DFT results

Within r2SCAN, orthorhombic YMoB<sub>4</sub> (Pbam) is found to have a S<sub>vib</sub> at 50 K of 1.8 J/(mol K), a S<sub>vib</sub> at 100 K of 12.6 J/(mol K), a S<sub>vib</sub> at 200 K of 45.0 J/(mol K), a S<sub>vib</sub> at 298 K of 78.0 J/(mol K), a S<sub>vib</sub> at 600 K of 159.6 J/(mol K) and a S<sub>vib</sub> at 1000 K of 229.8 J/(mol K).

Within PBEsol+DMFT, tetragonal ordered Hf<sub>0.5</sub>Ti<sub>0.5</sub>IrCoGa (P-4m2) (on the lattice of HfMnIr2Co2Ga2) is found to have a Sommerfeld coefficient of 16.816 mJ/(mol K²).

tetragonal SrPt<sub>2</sub>SnSi (P4/nmm) was studied in r2SCAN, where its E_above_hull equals 4 meV/atom, its cohesive energy E<sub>c</sub> equals 5.15 eV/atom, its electronic density of states at the Fermi level N(E<sub>F</sub>) equals 0.42 per eV per atom, its band-structure Sommerfeld coefficient γ<sub>band</sub> equals 5.00 mJ/(mol K²), its ρ equals 10.14 g cm⁻³ and its formation energy with SOC equals -0.903 eV/atom.

rhombohedral LaY<sub>3</sub>Co<sub>8</sub> (R3m) was studied in r2SCAN, where its E_above_hull equals 97 meV/atom, its cohesive energy E<sub>c</sub> equals 4.54 eV/atom, its electronic density of states at the Fermi level N(E<sub>F</sub>) equals 0.61 per eV per atom, its band-structure Sommerfeld coefficient γ<sub>band</sub> equals 17.2 mJ/(mol K²) and its ρ equals 7.70 g cm⁻³.